1. Zn2SnSiAs4 in #121, at 300 K: r²SCAN frequency below which heat is carried (50%) 44 cm-1, frequency below which heat is carried (90%) 98 cm-1
2. ScSbO4 in #14, at 300 K: r²SCAN frequency below which heat is carried (50%) 93 cm-1, frequency below which heat is carried (90%) 218 cm-1
3. TaNbO5 in #9, at 300 K: r²SCAN frequency below which heat is carried (50%) 60 cm-1, frequency below which heat is carried (90%) 218 cm-1
4. RbAuO2 in #63, at 300 K: r²SCAN frequency below which heat is carried (50%) 126 cm-1, frequency below which heat is carried (90%) 242 cm-1
5. Gd7CoI12 in P1, at 600 K: r2SCAN+rVV10 frequency below which heat is carried (50%) 21 cm-1, frequency below which heat is carried (90%) 47 cm-1
6. CaIn2P2 in #194, at 300 K: r²SCAN frequency below which heat is carried (50%) 45 cm-1, frequency below which heat is carried (90%) 114 cm-1